Computed values

Q: What does hybrid DFT (HSE06) give for Rb2Na3H5 (rubidium sodium hydride) in No. 12?
A: The calculated band gap is 4.18 eV.

Q: What does hybrid DFT (HSE06) give for Sc2GeO5 in No. 141?
A: The calculated band gap is 4.49 eV.

Q: What does hybrid DFT (HSE06) give for Nd4PmTm3Se8 (neodymium promethium thulium selenide) in No. 166 (remark: 4f levels left out)?
A: The calculated band gap is 0.00 eV.

Task: estimate the optB88-vdW result for Pd3Si4 (palladium silicide) in No. 166.
Answer: calculated band gap 0.00 eV

Task: estimate the revTPSS result for tetragonal calcium wolframate (-1.5% axial strain in the [001] direction).
Answer: calculated band gap 4.13 eV

Q: What does hybrid DFT (HSE06) give for In3GaAlAs5 (indium gallium aluminum arsenide) in No. 160 (in the In3GaAlP5 lattice)?
A: The calculated band gap is 1.04 eV.

Q: What does r²SCAN+rVV10 give for Ca6Se5S in No. 12?
A: The calculated band gap is 2.47 eV.

Q: What does hybrid DFT (HSE06) give for Al3P2As in No. 12 (ordered Immm structure)?
A: The calculated band gap is 0.00 eV.

Task: estimate the r²SCAN+U result for MgNiP2O7 in Cc.
Answer: calculated band gap 3.89 eV

Q: What does DFT (LDA) give for intermetallic TiMnIrPt in No. 47?
A: The calculated band gap is 0.00 eV.

Q: What does hybrid DFT (HSE06) give for cubic indium mononitride?
A: The calculated band gap is 0.53 eV.
As measured, it has a band gap of 0.61 eV (zincblende, direct).

Task: estimate the hybrid DFT (HSE06) result for Ca2ZnTeO6 in R-3.
Answer: calculated band gap 4.15 eV

Q: What does hybrid DFT (HSE06) give for RbRhUS3 (rubidium rhodium uranium sulfide) in No. 63?
A: The calculated band gap is 0.00 eV.

Q: What does DFT (LDA) give for Sc4TiN4 (scandium titanium nitride) in No. 87?
A: The calculated band gap is 0.00 eV.

Task: estimate the hybrid DFT (HSE06) result for KHg2RuCl8 (potassium mercury ruthenium chloride) in No. 2.
Answer: calculated band gap 2.26 eV

Task: estimate the AM05 result for CsRbCdNiF6 in F-43m (no spin).
Answer: calculated band gap 0.00 eV